Simulation summary

According to r2SCAN+U, CuSr₂F₆ (Cmce) has a cell volume V of 536.0 Å³ and a number of atoms in the cell of 36.
At the MACE-MPA-0 (machine-learned potential) level, Zn₃Cd₂Se₅ (R3m) shows a cell volume V (hexagonal axes) of 785.9 Å³ and a number of atoms in the cell of 30.
At the DFT (LDA) level, mercury dibromide (HgBr₂) (P3m1) shows a conventional cell volume (9 atoms) of 251.3 Å³ and a volume per atom of 27.92 Å³.
According to DFT-PBE, GaInO₃ (R3m) has a volume of the conventional unit cell (hexagonal axes) of 179.7 Å³, a number of formula units Z of 3 and a volume per atom of 11.98 Å³.